Simulation summary

cubic ZrO2(111) on a ZrS2 monolayer substrate | r2SCAN+rVV10 (remark: an idealized interface; this method failed its lab check) | ion-clamped inverse interfacial capacitance Ci⁻¹ 6.3 m²/F | excess equivalent oxide thickness Δteq at fixed ionic positions 2.2 Å
IrPd2Te6 in P-31m, (10-10) surface, 12.3 Å film | MACE-MPA-0 (machine-learned potential) | specific surface energy 0.47 J/m²